DFT results

r²SCAN gives Nb₂O₆Sr (P-31m) a percent change of axes for 1 percent of volume (a) of 0.13 and a percent change of axes for 1 percent of volume (c) of 0.74.
r²SCAN predicts that CaO₄Sc₂ (Pnma) has a percent change of axes for 1 percent of volume (a) of 0.44, a percent change of axes for 1 percent of volume (b) of 0.27 and a percent change of axes for 1 percent of volume (c) of 0.29.